First-principles data

| Formula | Symmetry | Functional | Remark | Result |
|---|---|---|---|---|
| CsCl-type TaW | - | DFT (r2SCAN) | - | total magnetic moment per formula unit 0.00 μB |
| BiO2Sm2 | I4/mmm | DFT (PBEsol) | other calculations of this phase find no net moment | magnetic moment per formula unit 10.25 μB |
| Ge2MnNi4Si4 | C2 | WC | another spin order may be lower | magnetic moment 3.92 μB per formula unit |
| Cs3SbS3 | Cmc21 | r2SCAN+rVV10 | - | total spin moment 0.00 μB/formula unit |
| elpasolite BiF6KRb2 | - | DFT (r2SCAN) | - | net moment 0.00 μB/formula unit |
| B19 TiPd | Pmma | hybrid DFT (HSE06) | in its own antiferromagnetic order | total magnetic moment per formula unit 0.00 Bohr magnetons |
| Cu3La2Pd | Fmmm | DFT (r2SCAN) | - | total spin moment 0.00 μB/formula unit |
| O6Sn2Tc | P-31m | DFT (r2SCAN) | - | net magnetic moment 0.00 μB/formula unit |